At the r²SCAN level, SrCa3Pd8 [R3m, #160] shows an unscreened free-carrier plasma energy ħω_p of 3.39 eV, a lowest plasmon frequency of 8.38 eV, a plasmonic quality factor −ε1/ε2 at 633 nm of 0.45, a solar absorptivity of the opaque material of 41 %, a visible transmittance T_vis at a film thickness of 10 nm of 30 % and a width of the hyperbolic region of 0.00 eV.

At the r²SCAN level, enargite-type copper selenophosphate shows a peak electromechanical coupling k² of the shear thickness mode of 0.1 %, a maximum clamped-film piezoelectric constant e31,f of 0.08 C/m2 and a maximum harvesting FOM (e31,f)²/(ε_0ε_r) of 0.1 GPa.

At the r2SCAN+rVV10 level, BAs(110) with a PrMg2(110) overlayer (remark: this method failed a lab check: work of separation) shows an interface separation energy of 2.49 J m-2.

According to PET-MAD-S 1.6+D3(BJ) (machine-learned potential), SnPtS2Se2 [C2/m, #12] ([001] axis strained uniaxially by +0.8%) has a min. optical phonon freq. at Γ (imag. as negative) of 86.73 cm⁻¹.